Calculated properties

Rb_i diffusion in cubic rubidium hexafluoronickelate(IV) (Rb2NiF6) (Fm-3m) (ion charge: 1, path: the easiest) was studied in HSE06 on a learned potential's paths, where its migration energy barrier equals 1.80 eV.